Simulation summary

compound	symmetry	case	theory	average fractional linewidth Γ/ω at T = 300 K from the phonon BTE with PBEsol force constants [%]	relative contribution of phonon coherences to the lattice thermal conductivity at 300 K (BTE, PBEsol) [%]
FeSb4	C2/m	temperature: 300	Boltzmann equation in PBEsol	0.75	0.39